Simulation summary

r2SCAN + spin-orbit coupling predicts that n-type conduction in LuRbSe2 in R-3m, No. 166 has an absolute Seebeck coefficient S(T = 300 K) at doping level N = 1e+18 cm⁻³ of -526 μV K⁻¹, an absolute Seebeck coefficient S(T = 300 K) at doping level N = 1e+19 cm⁻³ of -329 μV K⁻¹, an absolute Seebeck coefficient S(T = 300 K) at doping level N = 1e+20 cm⁻³ of -148 μV K⁻¹ and an absolute Seebeck coefficient S(T = 300 K) at doping level N = 1e+21 cm⁻³ of -40 μV K⁻¹.

HSE06 + spin-orbit coupling gives holes in VTa9O25 in I-4, No. 82 (remark: The holes are so heavy that they may hop rather than move in bands, which the calculation assumes) an absolute Seebeck coefficient S(T = 300 K) at doping level N = 1e+18 cm⁻³ of 679 μV K⁻¹, an absolute Seebeck coefficient S(T = 300 K) at doping level N = 1e+19 cm⁻³ of 480 μV K⁻¹, an absolute Seebeck coefficient S(T = 300 K) at doping level N = 1e+20 cm⁻³ of 284 μV K⁻¹ and an absolute Seebeck coefficient S(T = 300 K) at doping level N = 1e+21 cm⁻³ of 112 μV K⁻¹.

HSE06 + spin-orbit coupling predicts that n-type conduction in SnSCNF in Pnma, No. 62 has an absolute Seebeck coefficient S(T = 300 K) at doping level N = 1e+18 cm⁻³ of -637 μV K⁻¹, an absolute Seebeck coefficient S(T = 300 K) at doping level N = 1e+19 cm⁻³ of -438 μV K⁻¹, an absolute Seebeck coefficient S(T = 300 K) at doping level N = 1e+20 cm⁻³ of -240 μV K⁻¹ and an absolute Seebeck coefficient S(T = 300 K) at doping level N = 1e+21 cm⁻³ of -54 μV K⁻¹.

r2SCAN + spin-orbit coupling predicts that holes in ZrPbO3 in P4mm, No. 99 has an absolute Seebeck coefficient S(T = 300 K) at doping level N = 1e+18 cm⁻³ of 509 μV K⁻¹, an absolute Seebeck coefficient S(T = 300 K) at doping level N = 1e+19 cm⁻³ of 313 μV K⁻¹, an absolute Seebeck coefficient S(T = 300 K) at doping level N = 1e+20 cm⁻³ of 134 μV K⁻¹ and an absolute Seebeck coefficient S(T = 300 K) at doping level N = 1e+21 cm⁻³ of 40 μV K⁻¹.

HSE06 + spin-orbit coupling gives n-type conduction in NbTl3S4 in I-43m, No. 217 an absolute Seebeck coefficient S(T = 300 K) at doping level N = 1e+18 cm⁻³ of -487 μV K⁻¹, an absolute Seebeck coefficient S(T = 300 K) at doping level N = 1e+19 cm⁻³ of -292 μV K⁻¹, an absolute Seebeck coefficient S(T = 300 K) at doping level N = 1e+20 cm⁻³ of -122 μV K⁻¹ and an absolute Seebeck coefficient S(T = 300 K) at doping level N = 1e+21 cm⁻³ of -59 μV K⁻¹.

HSE06 + spin-orbit coupling predicts that n-type conduction in CH4N3Rb in Pnma, No. 62 has an absolute Seebeck coefficient S(T = 300 K) at doping level N = 1e+18 cm⁻³ of -674 μV K⁻¹, an absolute Seebeck coefficient S(T = 300 K) at doping level N = 1e+19 cm⁻³ of -476 μV K⁻¹, an absolute Seebeck coefficient S(T = 300 K) at doping level N = 1e+20 cm⁻³ of -278 μV K⁻¹ and an absolute Seebeck coefficient S(T = 300 K) at doping level N = 1e+21 cm⁻³ of -92 μV K⁻¹.

r2SCAN + spin-orbit coupling gives holes in ZrHf2Se6 in C2/m, No. 12 (remark: The undoped crystal's own electrons and holes change the coefficient by 10 μV/K or more up to 10¹⁸ per cm³ at 600 K and up to 10¹⁹ at 900 K, and the second set's often at heavier doping and lower temperature too. Those values hang on the gap, and on giving electrons and holes the same relaxation time. r2SCAN usually makes a gap too narrow. HSE06 gives these bands a gap of 0.77 eV) an absolute Seebeck coefficient S(T = 300 K) at doping level N = 1e+18 cm⁻³ of 404 μV K⁻¹, an absolute Seebeck coefficient S(T = 300 K) at doping level N = 1e+19 cm⁻³ of 218 μV K⁻¹, an absolute Seebeck coefficient S(T = 300 K) at doping level N = 1e+20 cm⁻³ of 97 μV K⁻¹ and an absolute Seebeck coefficient S(T = 300 K) at doping level N = 1e+21 cm⁻³ of 32 μV K⁻¹.

r2SCAN + spin-orbit coupling gives n-type conduction in NbLi5O5 in C2/m, No. 12 an absolute Seebeck coefficient S(T = 300 K) at doping level N = 1e+18 cm⁻³ of -622 μV K⁻¹, an absolute Seebeck coefficient S(T = 300 K) at doping level N = 1e+19 cm⁻³ of -425 μV K⁻¹, an absolute Seebeck coefficient S(T = 300 K) at doping level N = 1e+20 cm⁻³ of -241 μV K⁻¹ and an absolute Seebeck coefficient S(T = 300 K) at doping level N = 1e+21 cm⁻³ of -96 μV K⁻¹.

HSE06 + spin-orbit coupling gives n-type conduction in PdK2H4 in I4/mmm, No. 139 an absolute Seebeck coefficient S(T = 300 K) at doping level N = 1e+18 cm⁻³ of -470 μV K⁻¹, an absolute Seebeck coefficient S(T = 300 K) at doping level N = 1e+19 cm⁻³ of -275 μV K⁻¹, an absolute Seebeck coefficient S(T = 300 K) at doping level N = 1e+20 cm⁻³ of -106 μV K⁻¹ and an absolute Seebeck coefficient S(T = 300 K) at doping level N = 1e+21 cm⁻³ of -45 μV K⁻¹.

r2SCAN + spin-orbit coupling gives holes in CdLiBO3 in P-6, No. 174 an absolute Seebeck coefficient S(T = 300 K) at doping level N = 1e+18 cm⁻³ of 588 μV K⁻¹, an absolute Seebeck coefficient S(T = 300 K) at doping level N = 1e+19 cm⁻³ of 391 μV K⁻¹, an absolute Seebeck coefficient S(T = 300 K) at doping level N = 1e+20 cm⁻³ of 202 μV K⁻¹ and an absolute Seebeck coefficient S(T = 300 K) at doping level N = 1e+21 cm⁻³ of 58 μV K⁻¹.

r2SCAN + spin-orbit coupling gives n-type conduction in Sr3Se2S in P-3m1, No. 164 an absolute Seebeck coefficient S(T = 300 K) at doping level N = 1e+18 cm⁻³ of -493 μV K⁻¹, an absolute Seebeck coefficient S(T = 300 K) at doping level N = 1e+19 cm⁻³ of -298 μV K⁻¹, an absolute Seebeck coefficient S(T = 300 K) at doping level N = 1e+20 cm⁻³ of -123 μV K⁻¹ and an absolute Seebeck coefficient S(T = 300 K) at doping level N = 1e+21 cm⁻³ of -31 μV K⁻¹.

r2SCAN + spin-orbit coupling predicts that n-type conduction in BiGeTe3 in C2/m, No. 12 (remark: The undoped crystal's own electrons and holes change the coefficient by 10 μV/K or more up to 10²⁰ per cm³ at 300 K, up to 10²⁰ at 600 K and up to 10²⁰ at 900 K, and the second set's often at heavier doping and lower temperature too. Those values hang on the overlap, and on giving electrons and holes the same relaxation time. r2SCAN can close a real gap. HSE06 gives these bands no gap) has an absolute Seebeck coefficient S(T = 300 K) at doping level N = 1e+21 cm⁻³ of -18 μV K⁻¹.

HSE06 + spin-orbit coupling gives holes in CuN3 in I41/amd, No. 141 an absolute Seebeck coefficient S(T = 300 K) at doping level N = 1e+18 cm⁻³ of 524 μV K⁻¹, an absolute Seebeck coefficient S(T = 300 K) at doping level N = 1e+19 cm⁻³ of 328 μV K⁻¹, an absolute Seebeck coefficient S(T = 300 K) at doping level N = 1e+20 cm⁻³ of 150 μV K⁻¹ and an absolute Seebeck coefficient S(T = 300 K) at doping level N = 1e+21 cm⁻³ of 47 μV K⁻¹.

r2SCAN + spin-orbit coupling predicts that holes in CdZnTe2 in I-42d has an absolute Seebeck coefficient S(T = 300 K) at doping level N = 1e+18 cm⁻³ of 461 μV K⁻¹, an absolute Seebeck coefficient S(T = 300 K) at doping level N = 1e+19 cm⁻³ of 268 μV K⁻¹, an absolute Seebeck coefficient S(T = 300 K) at doping level N = 1e+20 cm⁻³ of 104 μV K⁻¹ and an absolute Seebeck coefficient S(T = 300 K) at doping level N = 1e+21 cm⁻³ of 29 μV K⁻¹.

HSE06 + spin-orbit coupling predicts that holes in Ge-III has an absolute Seebeck coefficient S(T = 300 K) at doping level N = 1e+18 cm⁻³ of 540 μV K⁻¹, an absolute Seebeck coefficient S(T = 300 K) at doping level N = 1e+19 cm⁻³ of 342 μV K⁻¹, an absolute Seebeck coefficient S(T = 300 K) at doping level N = 1e+20 cm⁻³ of 156 μV K⁻¹ and an absolute Seebeck coefficient S(T = 300 K) at doping level N = 1e+21 cm⁻³ of 48 μV K⁻¹.

HSE06 + spin-orbit coupling predicts that holes in VCaSbO6 in P-31c, No. 163 has an absolute Seebeck coefficient S(T = 300 K) at doping level N = 1e+18 cm⁻³ of 792 μV K⁻¹, an absolute Seebeck coefficient S(T = 300 K) at doping level N = 1e+19 cm⁻³ of 594 μV K⁻¹, an absolute Seebeck coefficient S(T = 300 K) at doping level N = 1e+20 cm⁻³ of 395 μV K⁻¹ and an absolute Seebeck coefficient S(T = 300 K) at doping level N = 1e+21 cm⁻³ of 195 μV K⁻¹.

r2SCAN + spin-orbit coupling gives electrons in YN in P63/mmc an absolute Seebeck coefficient S(T = 300 K) at doping level N = 1e+18 cm⁻³ of -440 μV K⁻¹, an absolute Seebeck coefficient S(T = 300 K) at doping level N = 1e+19 cm⁻³ of -247 μV K⁻¹, an absolute Seebeck coefficient S(T = 300 K) at doping level N = 1e+20 cm⁻³ of -89 μV K⁻¹ and an absolute Seebeck coefficient S(T = 300 K) at doping level N = 1e+21 cm⁻³ of -22 μV K⁻¹.

HSE06 + spin-orbit coupling gives n-type conduction in NiTaP in Pnma, No. 62 an absolute Seebeck coefficient S(T = 300 K) at doping level N = 1e+18 cm⁻³ of 30 μV K⁻¹, an absolute Seebeck coefficient S(T = 300 K) at doping level N = 1e+19 cm⁻³ of 28 μV K⁻¹, an absolute Seebeck coefficient S(T = 300 K) at doping level N = 1e+20 cm⁻³ of 5 μV K⁻¹ and an absolute Seebeck coefficient S(T = 300 K) at doping level N = 1e+21 cm⁻³ of -39 μV K⁻¹.

r2SCAN + spin-orbit coupling predicts that holes in chalcopyrite SnZnN2 (remark: The undoped crystal's own electrons and holes change the coefficient by 10 μV/K or more up to 10¹⁹ per cm³ at 600 K and up to 10²⁰ at 900 K, and the second set's often at heavier doping and lower temperature too. Those values, of which some even have their sign reversed, hang on the gap, and on giving electrons and holes the same relaxation time. r2SCAN usually makes a gap too narrow. HSE06 gives these bands a gap of 1.18 eV) has an absolute Seebeck coefficient S(T = 300 K) at doping level N = 1e+18 cm⁻³ of 630 μV K⁻¹, an absolute Seebeck coefficient S(T = 300 K) at doping level N = 1e+19 cm⁻³ of 433 μV K⁻¹, an absolute Seebeck coefficient S(T = 300 K) at doping level N = 1e+20 cm⁻³ of 241 μV K⁻¹ and an absolute Seebeck coefficient S(T = 300 K) at doping level N = 1e+21 cm⁻³ of 84 μV K⁻¹.

r2SCAN + spin-orbit coupling gives n-type conduction in Al2Zn2S5 in P21, No. 4 an absolute Seebeck coefficient S(T = 300 K) at doping level N = 1e+18 cm⁻³ of -336 μV K⁻¹, an absolute Seebeck coefficient S(T = 300 K) at doping level N = 1e+19 cm⁻³ of -155 μV K⁻¹ and an absolute Seebeck coefficient S(T = 300 K) at doping level N = 1e+20 cm⁻³ of -77 μV K⁻¹.

r2SCAN + spin-orbit coupling predicts that holes in IrBaNaH6 in F-43m, No. 216 (remark: The holes are so heavy that they may hop rather than move in bands, which the calculation assumes) has an absolute Seebeck coefficient S(T = 300 K) at doping level N = 1e+18 cm⁻³ of 805 μV K⁻¹, an absolute Seebeck coefficient S(T = 300 K) at doping level N = 1e+19 cm⁻³ of 606 μV K⁻¹, an absolute Seebeck coefficient S(T = 300 K) at doping level N = 1e+20 cm⁻³ of 408 μV K⁻¹ and an absolute Seebeck coefficient S(T = 300 K) at doping level N = 1e+21 cm⁻³ of 209 μV K⁻¹.

r2SCAN + spin-orbit coupling predicts that electrons in Bi2O3 in P-421c has an absolute Seebeck coefficient S(T = 300 K) at doping level N = 1e+18 cm⁻³ of -370 μV K⁻¹, an absolute Seebeck coefficient S(T = 300 K) at doping level N = 1e+19 cm⁻³ of -181 μV K⁻¹ and an absolute Seebeck coefficient S(T = 300 K) at doping level N = 1e+20 cm⁻³ of -54 μV K⁻¹.

r2SCAN + spin-orbit coupling predicts that electrons in Ba3SrSi2O8 in P-3m1 has an absolute Seebeck coefficient S(T = 300 K) at doping level N = 1e+18 cm⁻³ of -590 μV K⁻¹, an absolute Seebeck coefficient S(T = 300 K) at doping level N = 1e+19 cm⁻³ of -395 μV K⁻¹, an absolute Seebeck coefficient S(T = 300 K) at doping level N = 1e+20 cm⁻³ of -214 μV K⁻¹ and an absolute Seebeck coefficient S(T = 300 K) at doping level N = 1e+21 cm⁻³ of -69 μV K⁻¹.

HSE06 + spin-orbit coupling gives n-type conduction in ZnLu2O4 in C2/m, No. 12 an absolute Seebeck coefficient S(T = 300 K) at doping level N = 1e+18 cm⁻³ of -402 μV K⁻¹, an absolute Seebeck coefficient S(T = 300 K) at doping level N = 1e+19 cm⁻³ of -211 μV K⁻¹ and an absolute Seebeck coefficient S(T = 300 K) at doping level N = 1e+20 cm⁻³ of -68 μV K⁻¹.